Calculated properties

Crystal & Space group & Method & Volume [Å³ per atom] \\
\hline
MnLiC & #57 & r²SCAN & 10.7 \\
Cs3Rb3MnCl8 & R-3m & r2SCAN+U+rVV10 & 38.1 \\